| crystal | symmetry | system | method | remark | result |
|---|---|---|---|---|---|
| monoclinic Na₂Sn₃Te₆ | C2/m | - | r²SCAN+rVV10 | - | mean Na Bader volume 10.2 Å3; mean Sn Bader volume 21.7 Å3; mean Te Bader volume 44.4 Å3 |
| tetragonal Cs₄KO₁₂Pu₃ | I4/m | - | r²SCAN+U | - | convex hull distance ΔE_hull 2 meV per atom; mass per unit volume 6.99 g/cc |
| triclinic C₁₂H₂₃BrO₃ | P1̄ | - | r²SCAN+rVV10 | - | bromine electric field gradient (V_zz) 66.5 ×10²¹ V/m²; Br quadrupolar asymmetry parameter η_Q 0.01; absolute value of the nuclear quadrupole coupling constant of bromine 497 MHz; position of the highest-frequency peak in the bromine NQR spectrum 248 MHz |
| monoclinic Li₂SiTe₃ | Cc | - | PBEsol | - | lowest zone-center optical phonon frequency (negative if imaginary) 32.07 cm-1; average high-frequency dielectric constant 7.151; zero-frequency electronic refractive index (directional average) 2.674 |
| tetragonal ordered Ga₀.₂Al₀.₈N | I4̄ | - | PBEsol | - | heat of formation -1.28 eV per atom |
| tetragonal NPtTaTi₂ | P4/mmm | - | r2SCAN | - | absolute value of the nuclear quadrupole coupling constant of tantalum 2420 MHz; position of the highest-frequency peak in the tantalum NQR spectrum 519 MHz; nitrogen electric field gradient (V_zz) 0.13 ×10²¹ V/m²; N quadrupolar asymmetry parameter η_Q 0.00; absolute value of the nuclear quadrupole coupling constant of nitrogen 0.063 MHz; position of the highest-frequency peak in the nitrogen NQR spectrum 0.047 MHz |
| Rh2HfGa | Fm-3m | - | r2SCAN | - | Rh–Ga nearest-neighbor distance 2.71 Å; Rh–Hf nearest-neighbor distance 2.71 Å |
| HfZrTiPd4P4 | Pm | - | r2SCAN | - | mean Hf Bader volume 13.0 Å3; mean Zr Bader volume 12.9 Å3; mean Ti Bader volume 10.1 Å3; mean Pd Bader volume 17.1 Å3; mean P Bader volume 18.4 Å3 |
| Cu3FeS4 | I-42m | - | r2SCAN | - | μ_0M 0.25 T; electron spin polarisation at ε_F 79 % |
| (010) monoclinic Bi₂GeSe₅Sn surface | Cm | d_slab = 11.6 Å | PBEsol | - | VBM depth below vacuum 4.58 eV |
| orthorhombic GaN₅Sc₂Y₂ | Immm | - | PBEsol | - | harmonic mean of the directional hole effective masses 0.394 m_0 |
| hexagonal BaPtTe | P6₃/mmc | T = 300 K | r²SCAN+rVV10 | - | median mean free path (MFP) of heat-conducting phonons 22 nm; median group velocity v_g of the heat carriers 1.6 km/s; median phonon lifetime (heat-carrying modes) 14 ps |
| monoclinic MgRb₂S₄Zn₂ | C2/m | - | r2SCAN | - | conduction-band effective mass 0.29 m_0 |
| glassy TaCuN (atomic ratio Ta:Cu:N = 51:27:22) | - | - | r2SCAN | a learned potential made the glass; this method failed its lab check | total thermal conductivity at 300 K 3.98 W m-1 K-1; κ_e at 300 K 3.49 W m-1 K-1; κ_ph at 300 K 0.50 W m-1 K-1 |
| trigonal ordered WNbS₀.₅Se₃.₅ | P3m1 | - | rVV10 | - | density of states within about 0.4 eV of the Fermi energy 0.434 states/eV per atom; shear modulus (VRH average) 26.54 GPa; Young's modulus E in the Hill approximation 67.63 GPa; elastic stiffness c11 156.0 GPa; elastic stiffness c12 45.07 GPa; elastic stiffness c13 12.36 GPa |
| orthorhombic Ag₂AuS₄Sb | Pmn2₁ | - | r2SCAN | - | heat of formation -0.11 eV per atom |
| (101̄) monoclinic Cu₂S₅Sr₂Zr surface | C2/m | Cu-terminated, with S beneath | r2SCAN | - | vertical relaxation of surface copper (negative towards the centre of the slab) -0.32 Å |
| monoclinic Bi₂CuO₆Sb | P2₁/c | magnesium dopant on a copper site | HSE06 | - | ε(+1/-1) − E_v 1.92 eV; E_c − ε(+1/-1) 0.96 eV |
| triclinic C₁₂H₁₂Cl₂CuN₄O₁₀ | P1̄ | - | r²SCAN+rVV10 | - | energy offset ΔE to the next same-spin valence band 0.83 eV; E_VBM − E_VBM(opposite spin) 0.46 eV |
| SnGe2N4 | Imma | +1% biaxial strain in the (010) plane | r2SCAN | - | E_strain 3.490 meV per atom; half-trace of the in-plane stress tensor (compression negative) 5.011 GPa |
| rhombohedral GeTe(112̄0) with a V(110) overlayer | - | - | r²SCAN+rVV10 | this method failed a lab check: work of separation | ideal work of separation 2.75 J m⁻² |
| amorphous Ta92Ti8 oxide | - | - | r²SCAN+rVV10 | a learned potential made the glass | mass density ρ_m 7.173 g/cc; Young's modulus (Y) 87.771 GPa; average cation coordination number 5.582; average nearest-neighbor bond length 1.956 Å; ΔE_f -3.033 eV per atom |
| orthorhombic C₈H₆N₂O₄ | C222₁ | - | r²SCAN+rVV10 | - | convex hull distance ΔE_hull 365 meV per atom; energy of cohesion 5.09 eV per atom; mass per unit volume 1.73 g/cc |
| TlMnSbCl6 | P312 | - | r²SCAN+U+rVV10 shifted to the HSE06 gap | - | refractive index perpendicular to the c axis at 589 nm 2.09; refractive index at 589 nm for light polarized along c 2.06 |
| (001) triclinic B₉Cs₄S₉ surface | P1̄ | Cs-terminated, with S and Cs beneath | r2SCAN | - | surface energy 0.16 J m⁻² |
| rhombohedral Au₄CaLaMg₂ | R3̄m | - | r2SCAN | - | N(E_F) with SOC 0.46 per eV per atom |
| orthorhombic F₅OTi₂ | Imm2 | - | r²SCAN+U | - | d(log moment)/d(log volume) 0.02; modulus of hydrostatic compression 24.7 GPa |
| hexagonal O₄SZn₅ | P6₃/mmc | - | r2SCAN | - | G-modulus 49 GPa; Young's modulus (Y) 132 GPa |
| monoclinic ordered Cd₀.₅Zn₀.₅Te₀.₅Se₀.₅ | Cc | T = 300 K | r²SCAN+rVV10 | - | median mean free path (MFP) of heat-conducting phonons 130 nm; median group velocity v_g of the heat carriers 1.9 km/s; median phonon lifetime (heat-carrying modes) 62 ps |
| hexagonal AlLa₃Se₇Zn | P6₃ | - | r²SCAN+rVV10 | - | avg. Bader charge (La) 1.88 e; avg. Bader charge (Zn) 0.64 e; avg. Bader charge (Al) 2.24 e; avg. Bader charge (Se) -1.22 e |
| B2 TiCo | Pm-3m | neutral Co vacancy, Co-rich | r2SCAN | - | ΔE_f without atomic relaxation 2.20 eV; change in total magnetic moment -3.2 μB |
| rhombohedral Ba₂LaNbO₆ | R3̄ | under biaxial strain of -1.6% in the (0001) plane | r²SCAN+rVV10 | - | computed band gap 3.71 eV |